compound	space group	theory	distance to the convex hull [meV per atom]	crystal binding energy relative to isolated atoms [eV atom⁻¹]	D_calc [g/cm^3]	formation energy E_f calculated with spin–orbit coupling (SOC) [eV atom⁻¹]
Tl3TeCl7	Cm, #8	r2SCAN+rVV10	65	2.71	4.65	-0.948